DFT results

compound, symmetry, case, method, result
Zn2SrO3, "Immm, No. 71", at 300 kelvin, DFT (r2SCAN), lattice thermal conductivity (a) 4.5 W/(m K); lattice thermal conductivity (b) 5.1 W/(m K); lattice thermal conductivity (c) 4.2 W/(m K)
MgSbAsO6, "P-31c, No. 163", at 600 kelvin, DFT (r2SCAN), lattice thermal conductivity 5.5 W/(m K); isotopically pure lattice thermal conductivity 5.5 W/(m K); lattice thermal conductivity in 100 nm grains 4.3 W/(m K); lattice thermal diffusivity 1.6 mm²/s; isochoric heat capacity 3.47 MJ/(m³ K); heat capacity weighted anharmonic linewidth percent of frequency 2.6
Mg4SnSi, R-3m, at 600 K, DFT (r2SCAN), lattice thermal conductivity (a) 2.8 W/(m K); lattice thermal conductivity (b) 2.8 W/(m K); lattice thermal conductivity (c) 2.2 W/(m K)
NdNaO2, "I4_1/amd, No. 141", at 600 kelvin, DFT (r2SCAN), lattice thermal conductivity 2.8 W/(m K); isotopically pure lattice thermal conductivity 2.8 W/(m K); lattice thermal conductivity in 100 nm grains 2.1 W/(m K); lattice thermal diffusivity 1.1 mm²/s; isochoric heat capacity 2.58 MJ/(m³ K); heat capacity weighted anharmonic linewidth percent of frequency 7.7
BaTaF7, P21/m, at 300 K, DFT (r2SCAN), lattice thermal conductivity (a) 0.71 W/(m K); lattice thermal conductivity (b) 0.77 W/(m K); lattice thermal conductivity (c) 0.87 W/(m K)
TiZnN2, "I-42d, No. 122", at 300 kelvin, DFT (r2SCAN), lattice thermal conductivity 28 W/(m K); isotopically pure lattice thermal conductivity 29 W/(m K); lattice thermal conductivity in 100 nm grains 11 W/(m K); lattice thermal diffusivity 11 mm²/s; isochoric heat capacity 2.54 MJ/(m³ K); heat capacity weighted anharmonic linewidth percent of frequency 1.1
RuNa3O4, "C2/m, No. 12", at 300 kelvin, DFT (r2SCAN), lattice thermal conductivity (a) 2.3 W/(m K); lattice thermal conductivity (b) 1.9 W/(m K); lattice thermal conductivity (c) 2.4 W/(m K)
CuTb2Ge4O12, "P-1, No. 2", at 600 kelvin, DFT (r2SCAN), lattice thermal conductivity 2.1 W/(m K); isotopically pure lattice thermal conductivity 2.2 W/(m K); lattice thermal conductivity in 100 nm grains 1.8 W/(m K); lattice thermal diffusivity 0.76 mm²/s; isochoric heat capacity 2.84 MJ/(m³ K); heat capacity weighted anharmonic linewidth percent of frequency 4.7
Be3SrO4, "P-62c, No. 190", at 600 kelvin, DFT (r2SCAN), lattice thermal conductivity 5.4 W/(m K); isotopically pure lattice thermal conductivity 5.4 W/(m K); lattice thermal conductivity in 100 nm grains 5.0 W/(m K); lattice thermal diffusivity 1.5 mm²/s; isochoric heat capacity 3.49 MJ/(m³ K); heat capacity weighted anharmonic linewidth percent of frequency 3.7
CsPO2S, "P-1, No. 2", at 300 kelvin, r2SCAN+rVV10, lattice thermal conductivity 0.45 W/(m K); isotopically pure lattice thermal conductivity 0.45 W/(m K); lattice thermal conductivity in 100 nm grains 0.41 W/(m K); lattice thermal diffusivity 0.33 mm²/s; isochoric heat capacity 1.37 MJ/(m³ K)
Sn3BaO4, "P-62c, No. 190", at 300 kelvin, DFT (r2SCAN), lattice thermal conductivity 3.6 W/(m K); isotopically pure lattice thermal conductivity 3.6 W/(m K); lattice thermal conductivity in 100 nm grains 2.3 W/(m K); lattice thermal diffusivity 2.0 mm²/s; isochoric heat capacity 1.82 MJ/(m³ K); heat capacity weighted anharmonic linewidth percent of frequency 2.7
MgV5O12, P1, at 300 K, r2SCAN+U, lattice thermal conductivity 2.2 W/(m K); isotopically pure lattice thermal conductivity 2.2 W/(m K); lattice thermal conductivity in 100 nm grains 1.9 W/(m K); lattice thermal diffusivity 0.95 mm²/s; isochoric heat capacity 2.27 MJ/(m³ K); heat capacity weighted anharmonic linewidth percent of frequency 3.6